Q: What does r²SCAN give for hexagonal Al2GePd6 (P-62m)?
A: The total spin moment per formula unit is 0.00 μB.

Task: estimate the r2SCAN+rVV10 result for orthorhombic Fe6Ga3Ir2V (Imm2).
Answer: total magnetic moment 14.03 μB per formula unit

Task: estimate the r²SCAN result for orthorhombic LiBO2 (lithium metaborate) (Pna2_1).
Answer: magnetic moment 0.00 μB/formula unit

Task: estimate the r²SCAN result for monoclinic AlIn5O4 (P2/m).
Answer: total magnetic moment 0.00 μB/formula unit

Q: What does r²SCAN give for triclinic Al7IrO48Y24 (P1) (remark: the magnetic order is undecided)?
A: The total spin moment per formula unit is 2.00 μB.

Q: What does r2SCAN+rVV10 give for tetragonal Ba4Bi3F4 (I4/mmm)?
A: The total spin moment is 0.31 μB per formula unit.

Task: estimate the HSE result for orthorhombic Ba2GeO4 (barium orthogermanate) (Pna2_1).
Answer: net moment 0.00 μB/formula unit

Task: estimate the r2SCAN+rVV10 result for monoclinic Bi4CaO9 (P2/c).
Answer: M_tot 0.00 μB per formula unit

Task: estimate the PBE+U result for hexagonal LuMn3O9Y2 (P6_3cm).
Answer: total magnetic moment 0.00 μB per formula unit

Task: estimate the r2SCAN+U result for triclinic iron vanadate (P-1).
Answer: total magnetic moment 0.00 μB/formula unit

Task: estimate the PBE0 result for delta-molybdenum mononitride (P6_3mc).
Answer: total magnetic moment per formula unit 0.00 μB

Task: estimate the r²SCAN result for Mg3Se2I2 (R-3m).
Answer: magnetic moment per formula unit 0.00 μB

Q: What does r²SCAN give for orthorhombic FeMn3 (Pmmm)?
A: The magnetic moment per formula unit is 5.6 μB.

Q: What does HSE06+D3 give for CIF3 (Cmce)?
A: The M_tot is 0.00 μB per formula unit.

Task: estimate the SOGGA result for Cr2O3 (Immm) (remark: not the ground state).
Answer: total spin moment 5.97 μB/formula unit

Q: What does r²SCAN give for rhombohedral N5Zr8 (R-3m)?
A: The total magnetic moment is 0.00 μB/formula unit.

Task: estimate the r²SCAN result for tetragonal IrMnTi4 (P4/mmm).
Answer: net moment 0.00 μB/formula unit

Task: estimate the r²SCAN result for Na2Sr(CO3)2 (P1).
Answer: total magnetic moment 0.00 μB per formula unit

Q: What does HSE give for monoclinic Ba3Lu4O9 (C2/m)?
A: The magnetic moment per formula unit is 0.00 μB.

Task: estimate the r²SCAN result for triclinic Ba2GeP4Si (P1).
Answer: magnetic moment 0.00 μB per formula unit

Q: What does r²SCAN give for RaBaSi (Pnma)?
A: The total spin moment is 0.00 μB/formula unit.

Q: What does r²SCAN give for hexagonal CsNb3Sn5 (P6/mmm)?
A: The magnetic moment is 0.00 μB/formula unit.

Task: estimate the r2SCAN+D3(BJ)-ATM result for hexagonal B3CDyLaRu6 (P-6m2) (remark: another spin order may be lower).
Answer: net moment 4.86 μB/formula unit

Task: estimate the GGA-PBEsol result for orthorhombic DyGa3InTi2 (Fmm2) (remark: doubtful: the cells may be in different spin or electronic states, so their differences needn't come from the stated change; another spin order may be lower).
Answer: net moment m per formula unit 4.60 μ_B

Task: estimate the GAM result for tetragonal BaCoSi (P4/nmm).
Answer: total spin moment per formula unit 0.30 μB

Q: What does r²SCAN give for Ni6SnSi (P4/mmm) (remark: the magnetic order is undecided)?
A: The magnetic moment is 0.30 μB per formula unit.

Q: What does HSE give for ThTiO4 (I41/amd)?
A: The magnetic moment per formula unit is 0.00 μB.

Task: estimate the r2SCAN+U result for monoclinic CoGaNbO6 (Pc) (remark: the magnetic order is undecided).
Answer: net moment per formula unit 1.00 μB

Q: What does PBEsol+U+SOC give for hexagonal GdPdSb (P6_3mc) (remark: other calculations of this phase find no net moment)?
A: The magnetic moment is 6.99 μB/formula unit.

Q: What does r²SCAN give for trigonal AlAs2GeLiSi6 (P3m1)?
A: The magnetic moment per formula unit is 0.00 μB.

Task: estimate the r²SCAN result for tetragonal PbTe4Y5 (I4/m).
Answer: total spin moment 0.00 μB/formula unit

Q: What does r²SCAN give for FeCo3 (Pmmm) (remark: another spin order may be lower)?
A: The magnetic moment per formula unit is 7.99 μB.